Calculated properties

AmMnO6Te [C2/c, no. 15] by r²SCAN+U -> effective density of valence states at 300 K 3.1e+20 per cm³, distance to the next valence band of its spin 0.00 eV, distance to the valence top of the other spin 2.34 eV
Y2CoMnO6 [P21/c] by r²SCAN+U -> effective density of valence states at 300 K 2.1e+20 per cm³, distance to the next valence band of its spin 0.00 eV, distance to the valence top of the other spin 0.02 eV
Cr3RhS6 (chromium rhodium sulfide) [R-3, no. 148] by r2SCAN meta-GGA -> effective density of valence states at 300 K 1.4e+20 per cm³, distance to the next valence band of its spin 0.05 eV, distance to the valence top of the other spin 0.08 eV
K6TlF12 (potassium thallium fluoride) [R-3, no. 148] by r2SCAN meta-GGA -> effective density of valence states at 300 K 1.9e+21 per cm³, distance to the next valence band of its spin 0.00 eV, distance to the valence top of the other spin 0.01 eV
CaCrNpO6 (calcium chromium neptunium oxide) [C2/c, no. 15] by r2SCAN meta-GGA -> effective density of valence states at 300 K 6.7e+19 per cm³, distance to the next valence band of its spin 0.02 eV, distance to the valence top of the other spin 1.02 eV
K4AmO4 (potassium americium oxide) [C2/m, no. 12] by r2SCAN meta-GGA -> effective density of valence states at 300 K 1.4e+20 per cm³, distance to the next valence band of its spin 0.88 eV, distance to the valence top of the other spin 1.86 eV
Tl2InTiBr6 (thallium indium titanium bromide) [P-1, no. 2] by r²SCAN+U+rVV10 -> effective density of valence states at 300 K 9.3e+19 per cm³, distance to the next valence band of its spin 0.16 eV, distance to the valence top of the other spin 0.17 eV
As2Ni5O12 [C2, no. 5] by r²SCAN+U -> effective density of valence states at 300 K 3.8e+20 per cm³, distance to the next valence band of its spin 0.63 eV, distance to the valence top of the other spin 0.52 eV
Li8PuO6 (lithium plutonium oxide) [R-3, no. 148] by r2SCAN meta-GGA -> effective density of valence states at 300 K 6.9e+20 per cm³, distance to the next valence band of its spin 0.13 eV, distance to the valence top of the other spin 2.05 eV
Br4Cl2In2Np [C2/m, no. 12] by r²SCAN+rVV10 -> effective density of valence states at 300 K 6.3e+19 per cm³, distance to the next valence band of its spin 0.09 eV, distance to the valence top of the other spin 0.28 eV
FO5V3 [Pm, no. 6] by r²SCAN+U -> effective density of valence states at 300 K 1.7e+20 per cm³, distance to the next valence band of its spin 0.10 eV, distance to the valence top of the other spin 1.73 eV
As2BaO8Sc [C2/m, no. 12] by r2SCAN meta-GGA -> effective density of valence states at 300 K 1.6e+20 per cm³, distance to the next valence band of its spin 0.16 eV, distance to the valence top of the other spin 0.02 eV